DFT results

formula; symmetry; functional; result
barium metavanadate; No. 12; r2SCAN+SOC; "valence-band spin splitting Δv 0.00 meV; α (VB spin splitting) 0.00 eV Å; energy separation of the spin-split conduction bands 0.00 meV; conduction-band spin-splitting coefficient α 0.00 eV Å"
CsAu(SO4)2; No. 14; r2SCAN+SOC; "valence-band spin splitting Δv 0.00 meV; α (VB spin splitting) 0.00 eV Å; energy separation of the spin-split conduction bands 0.00 meV; conduction-band spin-splitting coefficient α 0.00 eV Å"
C10H12S4; No. 2; r2SCAN+SOC; "valence-band spin splitting Δv 0.00 meV; α (VB spin splitting) 0.00 eV Å; energy separation of the spin-split conduction bands 0.00 meV; conduction-band spin-splitting coefficient α 0.00 eV Å"
Ba3PbCl4F4; No. 99; r2SCAN+SOC; "valence-band spin splitting Δv 6 meV; α (VB spin splitting) 0.10 eV Å; energy separation of the spin-split conduction bands 160 meV; conduction-band spin-splitting coefficient α 0.88 eV Å"
Bi2AlTe2BrCl4; C2/c; r2SCAN+SOC; "valence-band spin splitting Δv 0.00 meV; α (VB spin splitting) 0.00 eV Å; energy separation of the spin-split conduction bands 0.00 meV; conduction-band spin-splitting coefficient α 0.00 eV Å"
C4H12Cl4N2Pt; Cmce; r2SCAN+SOC; "valence-band spin splitting Δv 0.00 meV; α (VB spin splitting) 0.00 eV Å; energy separation of the spin-split conduction bands 0.00 meV; conduction-band spin-splitting coefficient α 0.00 eV Å"
selenium; No. 20; r2SCAN+SOC; "valence-band spin splitting Δv 29 meV; α (VB spin splitting) 0.43 eV Å; energy separation of the spin-split conduction bands 69 meV"
Mg5ZnO6; C2/m; r2SCAN+SOC; "valence-band spin splitting Δv 0.00 meV; α (VB spin splitting) 0.00 eV Å; energy separation of the spin-split conduction bands 0.00 meV; conduction-band spin-splitting coefficient α 0.00 eV Å"
RbP15; No. 2; r2SCAN+SOC; "valence-band spin splitting Δv 0.00 meV; α (VB spin splitting) 0.00 eV Å; energy separation of the spin-split conduction bands 0.00 meV; conduction-band spin-splitting coefficient α 0.00 eV Å"
CaGa2P2; No. 166; r2SCAN+SOC; "valence-band spin splitting Δv 0.00 meV; α (VB spin splitting) 0.00 eV Å; energy separation of the spin-split conduction bands 0.00 meV; conduction-band spin-splitting coefficient α 0.00 eV Å"
C8H4N8; No. 4; r2SCAN+SOC; "valence-band spin splitting Δv 0.00 meV; energy separation of the spin-split conduction bands 0.00 meV"
Sr2(HF)2(HF2)2(PF6)F; P4122; r2SCAN+SOC; "valence-band spin splitting Δv 0.00 meV; energy separation of the spin-split conduction bands 0.00 meV"
Tl3ZrF7; No. 160; r2SCAN+SOC; "valence-band spin splitting Δv 0.00 meV; energy separation of the spin-split conduction bands 0.00 meV; conduction-band spin-splitting coefficient α 0.10 eV Å"
C10H8N4O3S; No. 4; r2SCAN+SOC; "valence-band spin splitting Δv 0.00 meV; energy separation of the spin-split conduction bands 0.00 meV"
C10H10N2O2; No. 14; r2SCAN+SOC; "valence-band spin splitting Δv 0.00 meV; α (VB spin splitting) 0.00 eV Å; energy separation of the spin-split conduction bands 0.00 meV; conduction-band spin-splitting coefficient α 0.00 eV Å"
Na3In3SnS8; R-3m; r2SCAN+SOC; "valence-band spin splitting Δv 0.00 meV; α (VB spin splitting) 0.00 eV Å; energy separation of the spin-split conduction bands 0.00 meV; conduction-band spin-splitting coefficient α 0.00 eV Å"
Cs2NaTlSb2; No. 72; r2SCAN+SOC; "valence-band spin splitting Δv 0.00 meV; α (VB spin splitting) 0.00 eV Å; energy separation of the spin-split conduction bands 0.00 meV; conduction-band spin-splitting coefficient α 0.00 eV Å"
lanthanum fluorocarbonate; No. 189; r2SCAN+SOC; "valence-band spin splitting Δv 0.00 meV; energy separation of the spin-split conduction bands 0.00 meV"
C18H22N4O8; P-1; r2SCAN+SOC; "valence-band spin splitting Δv 0.00 meV; α (VB spin splitting) 0.00 eV Å; energy separation of the spin-split conduction bands 0.00 meV; conduction-band spin-splitting coefficient α 0.00 eV Å"
copper(I) sulfide; No. 62; r2SCAN+SOC; "valence-band spin splitting Δv 0.00 meV; α (VB spin splitting) 0.00 eV Å; energy separation of the spin-split conduction bands 0.00 meV; conduction-band spin-splitting coefficient α 0.00 eV Å"
Ca4PdN2; No. 63; r2SCAN+SOC; "valence-band spin splitting Δv 0.00 meV; α (VB spin splitting) 0.00 eV Å; energy separation of the spin-split conduction bands 0.00 meV; conduction-band spin-splitting coefficient α 0.00 eV Å"
CsRb3Se2; Pmc21; r2SCAN+SOC; "valence-band spin splitting Δv 0.00 meV; α (VB spin splitting) 0.06 eV Å; energy separation of the spin-split conduction bands 0.00 meV"
C4H13Na5O16P2; C2/c; r2SCAN+SOC; "valence-band spin splitting Δv 0.00 meV; α (VB spin splitting) 0.00 eV Å; energy separation of the spin-split conduction bands 0.00 meV; conduction-band spin-splitting coefficient α 0.00 eV Å"
Li7AsN4; No. 137; r2SCAN+SOC; "valence-band spin splitting Δv 0.00 meV; α (VB spin splitting) 0.00 eV Å; energy separation of the spin-split conduction bands 0.00 meV; conduction-band spin-splitting coefficient α 0.00 eV Å"
Ca5P3H; No. 193; r2SCAN+SOC; "valence-band spin splitting Δv 0.00 meV; α (VB spin splitting) 0.00 eV Å; energy separation of the spin-split conduction bands 0.00 meV; conduction-band spin-splitting coefficient α 0.00 eV Å"
Rb2Zn(SeO3)2; R-3m; r2SCAN+SOC; "valence-band spin splitting Δv 0.00 meV; α (VB spin splitting) 0.00 eV Å; energy separation of the spin-split conduction bands 0.00 meV; conduction-band spin-splitting coefficient α 0.00 eV Å"
CuPO3; Pbcm; r2SCAN+SOC; "valence-band spin splitting Δv 0.00 meV; α (VB spin splitting) 0.00 eV Å; energy separation of the spin-split conduction bands 0.00 meV; conduction-band spin-splitting coefficient α 0.00 eV Å"
SrCuPaS4; No. 11; r2SCAN+SOC; "valence-band spin splitting Δv 0.00 meV; α (VB spin splitting) 0.00 eV Å; energy separation of the spin-split conduction bands 0.00 meV; conduction-band spin-splitting coefficient α 0.00 eV Å"
Pb2HfO6; No. 136; r2SCAN+SOC; "valence-band spin splitting Δv 0.00 meV; α (VB spin splitting) 0.00 eV Å; energy separation of the spin-split conduction bands 0.00 meV; conduction-band spin-splitting coefficient α 0.00 eV Å"
Cd3(BO3)(PO4); Pna21; r2SCAN+SOC; "valence-band spin splitting Δv 4 meV; energy separation of the spin-split conduction bands 0.00 meV"
Rb2Hg3Te4; Pbcn; r2SCAN+SOC; "valence-band spin splitting Δv 0.00 meV; α (VB spin splitting) 0.00 eV Å; energy separation of the spin-split conduction bands 0.00 meV; conduction-band spin-splitting coefficient α 0.00 eV Å"
CsTl3Cl4; No. 65; r2SCAN+SOC; "valence-band spin splitting Δv 0.00 meV; α (VB spin splitting) 0.00 eV Å; energy separation of the spin-split conduction bands 0.00 meV; conduction-band spin-splitting coefficient α 0.00 eV Å"